According to r²SCAN+rVV10 with HSE06 band edges, S_Sn in strontium tin sulfide (Sr2SnS4) (space group #40) (in the growth limit that most favours this defect) (remark: further charges may be stable) has a defect formation energy at the valence band maximum (q = +2) of -0.01 eV, a defect formation energy at the valence band maximum (q = +1) of 1.17 eV, a defect formation energy at the valence band maximum (q = 0) of 2.34 eV, a defect formation energy at the valence band maximum (q = -1) of 4.49 eV and a defect formation energy at the valence band maximum (q = -2) of 6.60 eV.

At the r²SCAN+rVV10 with HSE06 band edges level, Sb_Al in gallium aluminum antimonide (GaAl2Sb3) (space group #9) (4a site (0.0, 0.42, 1.0), most favorable growth conditions for the defect) shows a defect formation energy at the valence band maximum (q = +2) of 0.45 eV, a defect formation energy at the valence band maximum (q = +1) of 0.92 eV, a defect formation energy at the valence band maximum (q = 0) of 1.75 eV, a defect formation energy at the valence band maximum (q = -1) of 3.18 eV, a defect formation energy at the valence band maximum (q = -2) of 4.64 eV and a defect formation energy at the valence band maximum (q = -3) of 6.45 eV.

According to r²SCAN+rVV10 with HSE06 band edges, Cd_Zn in cadmium zinc telluride (CdZn2Te3) (space group #9) (4a site (0.0, 0.25, 0.5), most favorable growth conditions for the defect) has a defect formation energy at the valence band maximum (q = 0) of 0.05 eV.

At the r²SCAN with HSE06 band edges level, Mg on In's site in CaInF5 (space group C2/c) (in the growth that favours it most) (remark: further charges may be stable) shows a defect formation energy at the valence band maximum (q = 0) of 0.26 eV and a defect formation energy at the valence band maximum (q = -1) of 3.66 eV.

At the r²SCAN with HSE06 band edges level, La_Ca in calcium lanthanum niobium oxide (Ca2LaNbO6) (space group #7) (2a site (0, 0.19, 0), most favorable growth conditions for the defect) (remark: further charges may be stable) shows a defect formation energy at the valence band maximum (q = +1) of -4.02 eV and a defect formation energy at the valence band maximum (q = 0) of 0.20 eV.

According to r²SCAN+rVV10 with HSE06 band edges, Sb_Sn in alpha-SnSe (in the growth limit that most favours this defect) has a defect formation energy at the valence band maximum (q = +1) of -0.26 eV and a defect formation energy at the valence band maximum (q = 0) of 0.78 eV.

At the r²SCAN with HSE06 band edges level, V_Cu in barium copper oxide (BaCu2O2) (space group #141) (in the growth limit that most favours this defect) (remark: further charges may be stable) shows a defect formation energy at the valence band maximum (q = +1) of 2.33 eV, a defect formation energy at the valence band maximum (q = 0) of 1.56 eV and a defect formation energy at the valence band maximum (q = -1) of 2.08 eV.

According to r²SCAN with HSE06 band edges, Ge_Se in olivine-type Mg2GeSe4 (Wyckoff 8d, x = 0.17, y = 0.52, z = 0.25, optimal growth conditions for forming this defect) has a defect formation energy at the valence band maximum (q = +4) of 0.27 eV, a defect formation energy at the valence band maximum (q = +3) of 0.21 eV, a defect formation energy at the valence band maximum (q = +2) of 0.39 eV, a defect formation energy at the valence band maximum (q = +1) of 1.91 eV, a defect formation energy at the valence band maximum (q = 0) of 2.74 eV and a defect formation energy at the valence band maximum (q = -1) of 4.69 eV.